C18H12CuIN6S2 (P-1)
functional: r²SCAN+rVV10
unit-cell volume: 973.6 Å³
number of atoms in the cell: 80

GeH4 (P212121)
functional: r²SCAN+rVV10
remark: doubtful: two programs disagree under rev-vdW-DF2
volume of the conventional unit cell: 247.6 Å³
number of atoms in the cell: 20
volume per atom: 12.38 Å³

CaTl2Po4 (I4/mmm)
functional: r²SCAN
unit cell volume (Z = 2): 516.2 Å³
volume per atom: 36.87 Å³

YTl2BiSe2S2 (P2/m)
functional: GGA-PBEsol
cell volume V: 217.0 Å³
number of atoms in the cell: 8